Calculated properties

| compound | space group | theory | remark | result |
|---|---|---|---|---|
| NbV5IrAu | Pmm2 | PET-OMat-S (machine-learned potential) | - | cell volume V 117.5 Å³; number of atoms in the cell 8 |
| monoclinic RbRh5S8 | C2/m | r2SCAN | - | unit cell volume 528.4 Å³; number of formula units Z 2 |
| monoclinic InGa3P2Sb2 | C2 | r2SCAN | - | unit-cell volume 408.3 Å³; number of formula units Z 2 |
| CsNaGeSi5As6 | P21/m | r2SCAN | - | unit-cell volume (28 atoms) 782.0 Å³ |
| cubic ScCdPd4 | F-43m | r2SCAN | - | unit cell volume 408.2 Å³; number of formula units Z 4 |
| cubic MnFe3 | Pm-3m | LDA | doubtful | unit cell volume (Z = 1) 38.91 Å³; volume per atom 9.727 Å³ |
| orthorhombic NaAu2Ga | Pnma | r2SCAN | - | unit cell volume 311.7 Å³; number of atoms in the cell 16 |
| monoclinic Cu2In2Te3S | C2 | PET-OMat-S (machine-learned potential) | - | volume of the unit cell (16 atoms) 456.6 Å³; volume per atom 28.54 Å³ |
| rhombohedral Sc8C4O | R-3m | r2SCAN | - | unit cell volume (hexagonal axes) 611.9 Å³; number of formula units Z 3 |
| trigonal Sn3SeTe2 | P-3m1 | LDA | - | cell volume V (6 atoms) 176.3 Å³ |
| trigonal In3AlGa2P6 | P31m | PBEsol | - | unit cell volume 272.7 Å³; number of formula units Z 1 |
| trigonal SnTi2Te6 | P-31m | rVV10 | - | unit-cell volume 273.6 Å³; number of atoms in the cell 9 |